Simulation summary

Task: estimate the PBEsol+DMFT result for L12 Ir3V.
Answer: Sommerfeld coefficient 5.336 mJ/(mol K²)